Computed values

thallium phosphide (Tl3P11) [Cm] / HSEsol / unit-cell volume (Z = 2): 665.8 Å³
CrPN3 [Amm2] / r2SCAN / unit-cell volume: 119.7 Å³ / number of formula units Z: 2 / volume per atom: 11.97 Å³